{"compound": "Sn3NiBa", "space_group": "I4mm, #107", "method": "DFT (PBEsol)", "unit cell volume (Z = 2) [Å³]": 248.1}
{"compound": "ZrPtGe4", "space_group": "P2/m", "method": "DFT (PBEsol)", "unit cell volume [Å³]": 108.4, "number of formula units Z": 1, "volume per atom [Å³]": 18.06}
{"compound": "Cu2Ru4MoW", "space_group": "Amm2, #38", "method": "r2SCAN meta-GGA", "unit cell volume [Å³]": 216.4, "number of formula units Z": 2}
{"compound": "LaNaOS", "space_group": "P4/nmm, #129", "method": "r²SCANh", "unit cell volume [Å³]": 158.6, "number of formula units Z": 2, "volume per atom [Å³]": 19.83}
{"compound": "Ni3Fe", "space_group": "P4/mmm, #123", "method": "rVV10", "remark": "not the ground state", "unit cell volume [Å³]": 45.05, "number of atoms in the cell": 4}
{"compound": "SrCa2Al2N4", "space_group": "Cc", "method": "r2SCAN meta-GGA", "unit cell volume [Å³]": 500.0, "number of formula units Z": 4}
{"compound": "NiPtFeMn", "space_group": "Pmm2, #25", "method": "DFT (PBE)", "remark": "doubtful", "unit cell volume [Å³]": 52.78, "number of formula units Z": 1}
{"compound": "PuPb2RbBr8", "space_group": "P2/m, #10", "method": "r²SCAN+U", "unit cell volume [Å³]": 465.7, "number of atoms in the cell": 12}
{"compound": "Zn2Mg2BaGe2", "space_group": "R-3m, #166", "method": "PET-OMat-S (machine-learned potential)", "unit cell volume (hexagonal axes) [Å³]": 471.0, "number of formula units Z": 3}
{"compound": "bismuth metasilicate", "space_group": "Cmcm, #63", "method": "r2SCAN meta-GGA", "unit cell volume (Z = 4) [Å³]": 440.6, "volume per atom [Å³]": 13.77}
{"compound": "Cr2PdKO8", "space_group": "P-3, #147", "method": "r2SCAN meta-GGA", "unit cell volume (12 atoms) [Å³]": 170.9, "volume per atom [Å³]": 14.24}
{"compound": "CsLaOTe", "space_group": "R3m", "method": "DFT (PBEsol)", "unit cell volume (hexagonal axes, 12 atoms) [Å³]": 349.3, "volume per atom [Å³]": 29.11}
{"compound": "Mg2TeI2", "space_group": "R-3m, #166", "method": "r²SCAN+rVV10", "unit cell volume (hexagonal axes) [Å³]": 464.7, "number of formula units Z": 3}
{"compound": "Sb4Se3SI4", "space_group": "Pm, #6", "method": "DFT (PBEsol)", "unit cell volume (12 atoms) [Å³]": 396.6}
{"compound": "VRbBr6", "space_group": "F-43m, #216", "method": "rSCAN", "unit cell volume [Å³]": 1117, "number of atoms in the cell": 32}
{"compound": "AuCuO2", "space_group": "P-3m1, #164", "method": "DFT (PBEsol)", "unit cell volume (4 atoms) [Å³]": 44.22}
{"compound": "Cu2Sc", "space_group": "I4/mmm, #139", "method": "rVV10", "unit cell volume [Å³]": 92.28, "number of atoms in the cell": 6, "volume per atom [Å³]": 15.38}
{"compound": "rutile-type manganese difluoride", "method": "CHGNet 0.3.0 (machine-learned potential)", "remark": "not the ground state", "unit cell volume (6 atoms) [Å³]": 82.37}
{"compound": "In3Sn", "space_group": "I4/mmm", "method": "BEEF-vdW", "unit cell volume [Å³]": 229.4, "number of atoms in the cell": 8}
{"compound": "Sn2GaPtBa", "space_group": "I4mm, #107", "method": "WC", "unit cell volume [Å³]": 249.6, "number of formula units Z": 2, "volume per atom [Å³]": 24.96}
{"compound": "Mg2CdS3", "space_group": "Cc", "method": "DFT (PBEsol)", "unit cell volume (Z = 4) [Å³]": 557.4}
{"compound": "ZnAg2NaBr6", "space_group": "C2/c, #15", "method": "r²SCAN+rVV10", "unit cell volume (40 atoms) [Å³]": 1106, "volume per atom [Å³]": 27.65}
{"compound": "ordered Zr1.5Ti0.5O3Se", "space_group": "Pm, #6", "method": "DFT (PBE)", "unit cell volume [Å³]": 185.8, "number of atoms in the cell": 12, "volume per atom [Å³]": 15.49}
{"compound": "Re4S4Te3Se", "space_group": "R3m, #160", "method": "MACE-MPA-0 (machine-learned potential)", "unit cell volume (hexagonal axes) [Å³]": 767.7, "number of formula units Z": 3}
{"compound": "AlAs", "space_group": "P42/mnm", "method": "DFT (PBEsol)", "unit cell volume (Z = 4) [Å³]": 192.8}
{"compound": "VSnS2", "space_group": "P6_3/mmc, #194", "method": "r2SCAN meta-GGA", "unit cell volume [Å³]": 155.8, "number of atoms in the cell": 8}
{"compound": "β-tin(IV) nitride", "method": "PET-OMat-S+D3(BJ) (machine-learned potential)", "unit cell volume (Z = 2) [Å³]": 235.0}
{"compound": "Re7B3", "space_group": "P6_3mc, #186", "method": "r2SCAN meta-GGA", "unit cell volume [Å³]": 238.2, "number of formula units Z": 2}
{"compound": "Ti4TaCN4", "space_group": "P3m1, #156", "method": "DFT (PBEsol)", "unit cell volume [Å³]": 99.62, "number of formula units Z": 1}
{"compound": "Ga2Ru2Th", "space_group": "I4/mmm, #139", "method": "r2SCAN meta-GGA", "unit cell volume (Z = 2) [Å³]": 182.3}
{"compound": "SnAgPd", "space_group": "P4/nmm, #129", "method": "r2SCAN meta-GGA", "unit cell volume [Å³]": 112.8, "number of atoms in the cell": 6}
{"compound": "SrBaPI", "space_group": "R-3m, #166", "method": "r2SCAN meta-GGA", "unit cell volume (hexagonal axes, Z = 6) [Å³]": 905.3}